Calculated properties

Calculations on InAlSb2 (space group R3m) with PBE+D3 yield a volume of the unit cell (hexagonal axes) of 392.1 Å³ and a number of formula units Z of 3.

With DFT-r2SCAN, we obtain for ordered Mo$_{0.5}$W$_{0.5}$Ir$_2$In (space group P4/mmm) a volume of the unit cell (8 atoms) of 126.9 Å³ and a volume per atom of 15.86 Å³.

Calculations on BaSr$_2$Au (space group Cmcm) with r2SCAN+rVV10 yield a volume of the unit cell (16 atoms) of 682.9 Å³.

Calculations on CaPd6Sn6 (space group Immm) with DFT-r2SCAN yield a volume of the unit cell (26 atoms) of 504.7 Å³.

Calculations on ordered BeHg$_{0.5}$Zn$_{0.5}$Te$_2$ (space group P3m1) with DFT-PBEsol yield a volume of the unit cell of 211.8 Å³ and a number of atoms in the cell of 8.

With r2SCAN+rVV10, we obtain for Mg$_4$HgAl$_2$Te$_8$ (space group I$\bar{4}$m2) a volume of the unit cell of 985.5 Å³, a number of atoms in the cell of 30 and a volume per atom of 32.85 Å³.

With DFT-HSE06, we obtain for Mg$_2$CdO$_3$ (space group Cmc2$_1$) a volume of the unit cell (24 atoms) of 314.2 Å³.

With MACE-MPA-0 (machine-learned potential), we obtain for Sr$_2$LaNbO$_6$ (space group Pmm2) a volume of the unit cell (Z = 1) of 180.2 Å³ and a volume per atom of 18.02 Å³.